r2SCAN gives Sc2Ni2Si (space group Immm) (-0.75% (001) biaxial strain) a mean atomic volume of 15.2 Å³/atom.

PBEsol+DMFT predicts that Mg3MoN4 (space group Pmn21) (+0.75% (010) biaxial strain) has a max. long-lived d moment (PM state) of 0.032 Bohr magnetons and a max. d-shell μ_inst of 1.650 Bohr magnetons.

HSE06 predicts that Hf2TaS2Se4 (space group P3m1) (uniaxial [0001] strain of -0.8%) has a calculated VBM–CBM gap of 0.00 eV.

r2SCAN+U+rVV10 gives Li2CeMnCl8 (space group P2/m) an opposite-spin valence band edge below the VBM of 0.79 eV and an absolute difference between majority- and minority-spin CBM energies of 0.05 eV.

r2SCAN predicts that glassy 24.2Nb2O5-46SiO2-29.8GeO2 (mol%) (remark: a learned potential made the glass) has a zero-frequency dielectric constant of 8.183.

r2SCAN+rVV10 predicts that Ba3Ca2Sb4 (space group C2/m) has a mean atomic volume of 38.3 Å³/atom.

HSE06 gives TlAuTc2O8 (space group C2/m) a calculated VBM–CBM gap of 1.59 eV.

r2SCAN+D3(BJ) predicts that Mg3Sc6Hf2Ti (space group Cmmm) has a mean atomic volume of 22.5 Å³/atom.

r2SCAN with HSE06 band edges predicts that O at the F position in SrYF5 (space group C2/c) (Wyckoff position 4e at (0, 0.88, 0.25)) has an ε(0/−1) − Ev of 4.00 eV and an Ec − ε(0/−1) of 5.49 eV.

PET-MAD-S 1.6 (machine-learned potential) predicts that CaGaAlS4 (space group P4/nbm) (remark: without LO-TO splitting) has a highest optical phonon frequency at Γ of 496 cm-1.

r2SCAN + spin-orbit coupling gives electrons in PbBPO5 (space group P3121) a thermopower at 600 K for a doping level of 1e+18 cm⁻³ of -714 μV/K, a thermopower at 600 K for a doping level of 1e+19 cm⁻³ of -516 μV/K, a thermopower at 600 K for a doping level of 1e+20 cm⁻³ of -319 μV/K and a thermopower at 600 K for a doping level of 1e+21 cm⁻³ of -132 μV/K.

r2SCAN+rVV10 predicts that stannite Ag2CdSnS4 (T/K = 300) has a κL of 0.56 W/m·K, a lattice thermal conductivity without isotope scattering of 0.57 W/m·K, a lattice thermal conductivity at a crystallite size of 100 nm of 0.52 W/m·K, a lattice thermal diffusivity of 0.35 mm²/s, a volumetric heat capacity at constant volume of 1.59 MJ/(m³ K) and a heat-capacity-weighted anharmonic linewidth (% of frequency) of 6.4.

r2SCAN predicts that Np2N3 (space group Ia-3) has a first-neighbor distance r(Np–N) of 2.26 Å.

PBEsol gives MgZnGa4O8 (space group Amm2) a mean atomic volume of 9.5 Å³/atom.

PBEsol gives SnZn4Te5 (space group R-3m) a formation energy per atom of -0.19 eV atom⁻¹.

LDA predicts that C22H18Cl2N2Pd (space group P-1) (under 4 GPa) has a calculated VBM–CBM gap of 2.36 eV.

r2SCAN+rVV10 gives R-3c calcium carbonate (21-34) grown on I-42d copper gallium sulfide (110) a separation work of 0.594 J m⁻², a minimum interfacial distance of 1.92 Å and a potential step due to the interface dipole of -1.33 eV.

r2SCAN+rVV10 shifted to the HSE06 gap predicts that La2AuInSe5 (space group Cmc21) has an index of refraction along a at a wavelength of 589 nm of 3.69, a refractive index n along [010] at λ = 589 nm of 3.42 and a RI at 589 nm (along c) of 3.54.

r2SCAN+rVV10 predicts that Sr2Ca3As4 (space group P21/c) has a formation energy relative to the convex hull of 0.0 meV per atom, an atomisation energy per atom of 3.91 eV atom⁻¹ and a density of 4.14 g/cm^3.

r2SCAN gives CrPt9Ga2 (space group P4/mmm) a Fermi-level DOS including spin-orbit effects of 0.90 per eV per atom.

r2SCAN+rVV10 predicts that KGeI2Cl (space group P21/m) has a mean atoms-in-molecules (AIM) charge on K of 0.85 e, a mean atoms-in-molecules (AIM) charge on Ge of 0.91 e, a mean atoms-in-molecules (AIM) charge on I of -0.55 e and a mean atoms-in-molecules (AIM) charge on Cl of -0.65 e.

r2SCAN predicts that Sc4SbPTe2 (space group P2/m) has a C46 of 16.0 GPa.

optB88-vdW gives Co3NiSi8 (space group Pm-3m) (+3% (110) biaxial strain) a mean atomic volume of 13.4 Å³/atom.

r2SCAN predicts that SrWON2 (space group Pca21) has an electron Fröhlich coupling constant of 1.64, an electron polaron binding energy of 105 meV and a mean longitudinal optical phonon energy of 64 meV.